Simulation summary

Formula	Functional	Remark	Result
TaNi2 deposited on diamond (100)	r2SCAN with HSE06 band edges	this method failed its lab check	φBn 4.26 eV; φBp 1.04 eV
orthorhombic Nb2B3 (010)/hexagonal AlN (11-20) interface, fit 2	r2SCAN+rVV10 with HSE06 band edges	this method failed a lab check: a barrier's change between two metals on one substrate	φBn 2.44 eV; φBp 3.21 eV
Au2Bi deposited on AlGaN2 (10-10)	r2SCAN with HSE06 band edges	this method failed its lab check	φBn 1.95 eV; φBp 2.23 eV
Td-WTe2/ML PtSe2	r2SCAN+rVV10 with HSE06 band edges	this method failed a lab check: a barrier's change between two contacts, against spectra	φBn 0.758 eV; φBp 0.984 eV
IrO2 on InP(001)	r2SCAN with HSE06 band edges	this method failed a lab check: a barrier's change between two contacts on one III–V crystal; this method failed a lab check: a barrier's change between two nitrides or other such compounds on Si or Ge	φBn 0.37 eV; φBp 0.97 eV
fcc Cu (100)/cubic Y2O3 (110) interface	r2SCAN+rVV10 with HSE06 band edges	this method failed a lab check: a barrier's change between two metals on one substrate	φBn 2.12 eV; φBp 3.56 eV
tetragonal MoO2 (101)/orthorhombic NiFe2O4 (011) [spinel (111)] interface	r2SCAN+rVV10 with HSE06 band edges	this method failed a lab check: a barrier's change between two metals on one substrate	φBn 0.816 eV; φBp 1.70 eV
RuAl (110) coating on KBr (001)	r2SCAN+rVV10 with HSE06 band edges	-	φBn 2.02 eV
monolayer α-In2Se3 (tetrahedral In down) on NbSe2	r2SCAN+rVV10 with HSE06 band edges	this method failed a lab check: a barrier's change between two contacts, against spectra	φBn 1.31 eV; φBp 0.226 eV
MgIn deposited on AlGaN2 (0001)	r2SCAN with HSE06 band edges	this method failed its lab check	φBn 2.43 eV; φBp 1.76 eV
fcc Au (100)/defect chalcopyrite ZnIn2Se4 (100) interface	r2SCAN+rVV10 with HSE06 band edges	this method failed a lab check: a barrier's change between two metals on one substrate	φBn 0.698 eV; φBp 1.12 eV
LaRu2 on AlP(001)	r2SCAN with HSE06 band edges	this method failed its lab check	φBn 0.36 eV; φBp 1.90 eV